Calculated properties

- RbGeBr3 (rubidium germanium tribromide) (Pna2_1, No. 33), mobile electrons: r2SCAN+SOC Seebeck coefficient at 600 K (doping 1e+18 per cm³) -607 μV/K, Seebeck coefficient at 600 K (doping 1e+19 per cm³) -412 μV/K, Seebeck coefficient at 600 K (doping 1e+20 per cm³) -239 μV/K, Seebeck coefficient at 600 K (doping 1e+21 per cm³) -110 μV/K